Calculated properties

We ran hybrid DFT (HSE06) on Cu_i in O60Sr20Ti20 glass (remark: this method failed its lab check; a learned potential made the glass) and found that its standard deviation of the (+3/+2) charge transition level above the VBM across sites is 0.28 eV and its standard deviation of the (+2/+1) charge transition level above the VBM across sites is 0.40 eV.

When interstitial Mg in amorphous SnO2 is calculated with hybrid DFT (HSE06) (remark: this method failed its lab check; a learned potential made the glass; only 3 of 6 sites gave a value; the carrier often lies away from the defect), the standard deviation of the (+1/0) charge transition level above the VBM across sites is 0.07 eV.

We ran hybrid DFT (HSE06) on As_Al in O60Al40 glass (remark: this method failed its lab check; a learned potential made the glass) and found that its standard deviation of the (+2/+1) charge transition level above the VBM across sites is 0.59 eV, its standard deviation of the (+1/0) charge transition level above the VBM across sites is 0.53 eV, its standard deviation of the (0/-1) charge transition level above the VBM across sites is 0.64 eV and its standard deviation of the (+2/0) charge transition level above the VBM across sites is 0.54 eV.

We ran hybrid DFT (HSE06) on Te_Si in O66.67Si33.33 glass (remark: this method failed its lab check; a learned potential made the glass; HSE06 spreads holes too much in silica) and found that its standard deviation of the (+2/+1) charge transition level above the VBM across sites is 0.35 eV, its standard deviation of the (+1/0) charge transition level above the VBM across sites is 0.27 eV and its standard deviation of the (0/-1) charge transition level above the VBM across sites is 0.40 eV.

When As_Hf in O66.67Hf16.67Si16.67 glass is calculated with hybrid DFT (HSE06) (remark: this method failed its lab check; a learned potential made the glass), the standard deviation of the (+1/0) charge transition level above the VBM across sites is 0.51 eV, the standard deviation of the (0/-1) charge transition level above the VBM across sites is 0.44 eV and the standard deviation of the (+1/-1) charge transition level above the VBM across sites is 0.45 eV.

When Eu on Zr's site in amorphous ZrO2 is calculated with hybrid DFT (HSE06) (remark: this method failed its lab check; a learned potential made the glass), the standard deviation of the (0/-1) charge transition level above the VBM across sites is 0.11 eV and the standard deviation of the (-1/-2) charge transition level above the VBM across sites is 0.41 eV.

We ran hybrid DFT (HSE06) on Co_i in O63.64Zr18.18Al18.18 glass (remark: this method failed its lab check; a learned potential made the glass) and found that its standard deviation of the (+3/+2) charge transition level above the VBM across sites is 0.45 eV, its standard deviation of the (+2/+1) charge transition level above the VBM across sites is 0.45 eV and its standard deviation of the (+1/0) charge transition level above the VBM across sites is 0.29 eV.

We ran hybrid DFT (HSE06) on As_Ga in O60Ga40 glass (remark: this method failed its lab check; a learned potential made the glass) and found that its standard deviation of the (+2/+1) charge transition level above the VBM across sites is 0.25 eV, its standard deviation of the (+1/0) charge transition level above the VBM across sites is 0.20 eV and its standard deviation of the (+2/0) charge transition level above the VBM across sites is 0.14 eV.

We ran hybrid DFT (HSE06) on H_i in O57.14Al28.57Mg14.29 glass (remark: this method failed its lab check; a learned potential made the glass) and found that its standard deviation of the (+1/0) charge transition level above the VBM across sites is 0.35 eV, its standard deviation of the (0/-1) charge transition level above the VBM across sites is 0.75 eV and its standard deviation of the (+1/-1) charge transition level above the VBM across sites is 0.41 eV.

When O_N in Si40N40O20 glass is calculated with hybrid DFT (HSE06) (remark: this method failed its lab check in oxides; a learned potential made the glass; the carrier often lies away from the defect), the standard deviation of the (+1/-1) charge transition level above the VBM across sites is 0.48 eV.

When Ni_Te in O66.67Te33.33 glass is calculated with hybrid DFT (HSE06) (remark: this method failed its lab check; a learned potential made the glass), the standard deviation of the (-1/-2) charge transition level above the VBM across sites is 0.28 eV.

We ran hybrid DFT (HSE06) on Zn_Al in O60La20Al20 glass (remark: this method failed its lab check; a learned potential made the glass) and found that its standard deviation of the (0/-1) charge transition level above the VBM across sites is 0.12 eV.

When Cl on O's site in amorphous GeO2 is calculated with hybrid DFT (HSE06) (remark: this method failed its lab check; a learned potential made the glass; the carrier often lies away from the defect), the standard deviation of the (+1/0) charge transition level above the VBM across sites is 0.26 eV, the standard deviation of the (0/-1) charge transition level above the VBM across sites is 0.25 eV and the standard deviation of the (+1/-1) charge transition level above the VBM across sites is 0.20 eV.

When Pt_i in O66.67Hf33.33 glass is calculated with hybrid DFT (HSE06) (remark: this method failed its lab check; a learned potential made the glass), the standard deviation of the (+4/+3) charge transition level above the VBM across sites is 0.54 eV, the standard deviation of the (+3/+2) charge transition level above the VBM across sites is 0.13 eV, the standard deviation of the (+2/+1) charge transition level above the VBM across sites is 0.31 eV, the standard deviation of the (+1/0) charge transition level above the VBM across sites is 0.27 eV, the standard deviation of the (0/-1) charge transition level above the VBM across sites is 0.23 eV and the standard deviation of the (+4/+2) charge transition level above the VBM across sites is 0.29 eV.

We ran hybrid DFT (HSE06) on Bi_Si in O45.45Si36.36N18.18 glass (remark: this method failed its lab check in oxides; a learned potential made the glass; HSE06 spreads holes too much in silica) and found that its standard deviation of the (+1/0) charge transition level above the VBM across sites is 0.50 eV, its standard deviation of the (0/-1) charge transition level above the VBM across sites is 0.37 eV and its standard deviation of the (-1/-2) charge transition level above the VBM across sites is 0.97 eV.

When interstitial Ti in amorphous Si3N4 is calculated with hybrid DFT (HSE06) (remark: this method failed its lab check in oxides; a learned potential made the glass), the standard deviation of the (+3/+2) charge transition level above the VBM across sites is 0.45 eV, the standard deviation of the (+2/+1) charge transition level above the VBM across sites is 0.62 eV, the standard deviation of the (+1/0) charge transition level above the VBM across sites is 0.47 eV, the standard deviation of the (+3/+1) charge transition level above the VBM across sites is 0.31 eV and the standard deviation of the (+2/0) charge transition level above the VBM across sites is 0.27 eV.